DFT results

Task: estimate the PBEsol result for Ir3La2NiP4 (P-4m2).
Answer: electronic DOS in a window of about ±0.4 eV centered on the Fermi energy 0.551 states/eV per atom

Q: What does HSE06 give for Mg4O5Zn (Immm) (at 4 GPa)?
A: The calculated E_g^dir is 5.659 eV.

Task: estimate the r2SCAN with HSE06 band edges result for N on O's site in Ba2ScSbO6 (Fm-3m) (in the growth that favours it most).
Answer: defect formation energy with E_F halfway between the VBM and CBM 2.43 eV

Task: estimate the r2SCAN+U result for CaO4V2 (C2221).
Answer: dE_g/dP -5.7 meV/GPa, calculated ∂E_g/∂(ln V) 1.04 eV, calculated a_V (lowest direct gap) 1.15 eV, slope of ln(magnetic moment) vs. ln(volume) 0.27 and incompressibility K 183 GPa

Q: What does PET-OMAD-S+D3(BJ) (machine-learned potential) give for CaP4 (P21/c)?
A: The lowest ω_opt(Γ) (< 0 if imaginary) is 69.45 cm-1.

Q: What does r2SCAN give for Ag4Al2LaMg (R-3m)?
A: The volume-specific absorption cross-section σ_abs/V of a small sphere in H₂O (400–700 nm) is 23 μm²/μm³ and the volume-specific absorption cross-section σ_abs/V of a small sphere in H₂O (700–1350 nm) is 4.0 μm²/μm³.

Task: estimate the r2SCAN result for Bi2MgO9Ra3 (P-3m1).
Answer: formation energy per atom -2.1 eV per atom

Q: What does HSE06 give for C12H14N2OS (P-1)?
A: The calculated band-gap energy is 4.2 eV.

Q: What does r2SCAN give for Pd8ScSn2 (Immm)?
A: The interband part of Im ε(ω) at a photon energy of 0.5 eV is 48, the interband part of Im ε(ω) at a photon energy of 0.75 eV is 30, the interband part of Im ε(ω) at a photon energy of 1 eV is 25, the interband part of Im ε(ω) at a photon energy of 1.25 eV is 30, the interband part of Im ε(ω) at a photon energy of 1.5 eV is 29 and the interband part of Im ε(ω) at a photon energy of 2 eV is 19.

Q: What does r2SCAN give for CoCrMnSi (F-43m)?
A: The orbital-resolved DOS at E_F for Cr 3d (eV⁻¹ per Cr atom) is 0.56, the orbital-resolved DOS at E_F for Mn 3d (eV⁻¹ per Mn atom) is 0.39, the orbital-resolved DOS at E_F for Co 3d (eV⁻¹ per Co atom) is 0.061 and the orbital-resolved DOS at E_F for Si 3p (eV⁻¹ per Si atom) is 0.072.

Task: estimate the r2SCAN result for Ag7S2ClF2 (Imm2).
Answer: effective mass of holes in the a direction 1.1 m0, c-axis hole mass m_h,c 1.6 m0 and hole effective mass along the b axis 4.2 m0

Task: estimate the PET-OMAD-S (machine-learned potential) result for CdAl4Sb4Te (R3m).
Answer: Hill-averaged shear modulus G_H 26.30 GPa, Hill Young's modulus E_H 67.07 GPa, single-crystal elastic constant C11 89.64 GPa, single-crystal elastic constant C12 31.52 GPa, single-crystal elastic constant C13 27.55 GPa and single-crystal elastic constant C33 94.86 GPa

Q: What does HSE06 give for Y replacing In (YIn) in melt-quenched amorphous O0.5714In0.1429Ga0.1429Zn0.1429 (remark: this method failed its lab check; a learned potential made the glass)?
A: The SD of the (+1/0) level above E_V over sites is 0.27 eV.

Q: What does r2SCAN shifted to the HSE06 gap give for Sr2SeF2 (I4/mmm)?
A: The n_o(589 nm) is 2.02 and the index of refraction for c-polarized light (589 nm) is 1.91.

Task: estimate the vdW-DF3-opt2 result for an InPd2Zr(110) slab (P4/mmm) (9.6 Å film) (remark: doubtful: it includes the strain energy of another functional's geometry).
Answer: surface energy σ 1.2 J m-2

Task: estimate the r2SCAN+rVV10 result for the FeCo(110) (Pm-3m)/BP(110) (F-43m) interface (remark: this method failed a lab check: work of separation).
Answer: separation work 3.13 J m-2

Q: What does r2SCAN give for high-temperature monoclinic BiO4P (at 600 K)?
A: The cubic-to-harmonic force ratio in percent at classical thermal displacements is 18, the four-phonon scattering as a percentage of all scattering of heat-carrying phonons is 25 and the 100 × κ_C/(κ_P + κ_C) is 23.

Task: estimate the r2SCAN+rVV10 result for BaS4Sm2 (Pnma) (at 300 K).
Answer: κ_ph 2.8 W m-1 K-1, monoisotopic lattice thermal conductivity 2.8 W m-1 K-1, lattice thermal conductivity at a grain size of 100 nm 1.9 W m-1 K-1, phonon thermal diffusivity D_ph 1.9 mm²/s, C_V per unit volume 1.46 MJ/(m³ K) and anharmonic phonon line width in % of frequency (heat-capacity-weighted average) 1.8

Task: estimate the mBEEF result for CoNi2 (I4/mmm) (-1% biaxial strain in the (001) plane).
Answer: calculated band-gap energy 0.0 eV

Task: estimate the PBEsol result for O3Sr2Zn (Pnma) (+1% biaxial strain in the (100) plane).
Answer: lowest ω_opt(Γ) (< 0 if imaginary) 57.00 cm-1, mean clamped-ion dielectric constant 4.167 and long-wavelength refractive index n_∞ averaged over polarisation directions 2.041

Q: What does r2SCAN+rVV10 give for NdRb3S6Tb2 (C2/m)?
A: The average Bader volume of Rb is 27.4 Å^3, the average Bader volume of Nd is 19.1 Å^3, the average Bader volume of Tb is 16.4 Å^3 and the average Bader volume of S is 33.2 Å^3.

Q: What does r2SCAN+rVV10 give for Pm-3m NiAl(110) on P21/c HfO2(10-1)?
A: The minimum atom–atom distance between film and substrate is 1.81 Å and the interface dipole is 1.14 eV.

Q: What does WC give for Au3Sn (Fm-3m) (remark: doubtful)?
A: The Fermi-surface average of v_F is 11.96 10⁵ m/s.

Task: estimate the r2SCAN result for Bi3Se3O (P63/m).
Answer: length of lattice vector a 8.692 Å, cell length c 6.108 Å, density 7.312 g/cc and average nearest-neighbour interatomic distance 2.508 Å